Computed values

r2SCAN gives the (010) face of potassium cuprate(III) (#63) (outermost layer K, subsurface 2 O) a surface energy σ of 0.38 J/m².